Q: What does PBEsol give for CaLaPt2As2 (P-3m1)?
A: The unit cell volume (Z = 1) is 128.2 Å³.

Q: What does PBEsol give for ZrAu (Cmcm)?
A: The conventional cell volume (8 atoms) is 157.6 Å³.

Task: estimate the PBEsol result for Au5Zn2Al2 (C2/m).
Answer: volume of the unit cell (Z = 2) 295.5 Å³ and volume per atom 16.42 Å³

Q: What does r²SCAN give for InGaAl2P2Sb2 (Cm)?
A: The unit cell volume is 413.1 Å³, the number of formula units Z is 2 and the volume per atom is 25.82 Å³.

Task: estimate the GAM result for tetragonal PtCo2Ge2 (#127).
Answer: unit cell volume 127.3 Å³ and number of atoms in the cell 10

Q: What does r²SCAN give for copper metaborate CuB2O4?
A: The cell volume V is 741.7 Å³ and the number of atoms in the cell is 84.

Q: What does MACE-MPA-0 (machine-learned potential) give for La4PdPt3Si4 (C2)?
A: The volume of the unit cell (Z = 2) is 543.0 Å³.

Task: estimate the PBEsol result for tetragonal Ca4Mg4SnGe3 (#107).
Answer: unit cell volume 579.1 Å³ and number of atoms in the cell 24

Task: estimate the rigid-ion Morse (force field) result for monoclinic ordered Ge0.25Sn0.75O2 (#10).
Answer: volume of the unit cell 135.6 Å³, number of atoms in the cell 12 and volume per atom 11.30 Å³

Task: estimate the HSEsol result for orthorhombic Hf3Au6Zn2Ga (#71).
Answer: unit cell volume (Z = 2) 413.4 Å³ and volume per atom 17.23 Å³

Q: What does PBEsol give for tetragonal Rh4Ni3Ag (#115)?
A: The cell volume is 102.2 Å³ and the number of formula units Z is 1.

Q: What does r2SCAN+rVV10 give for rhombohedral Si3Te4 (#166)?
A: The cell volume (hexagonal axes) is 535.5 Å³ and the number of formula units Z is 3.

Q: What does rev-vdW-DF2 give for monoclinic Hg3Bi2S2Cl8 (#12)?
A: The unit cell volume is 805.3 Å³ and the number of atoms in the cell is 30.

Task: estimate the r²SCAN result for Sc2NSe (P63/mmc).
Answer: volume of the conventional unit cell (8 atoms) 122.9 Å³ and volume per atom 15.36 Å³

Q: What does r2SCAN+rVV10+SOC give for orthorhombic TaPd2 (#71)?
A: The unit cell volume (6 atoms) is 92.27 Å³.

Task: estimate the PBE result for beta-CuCl.
Answer: unit cell volume (Z = 2) 80.55 Å³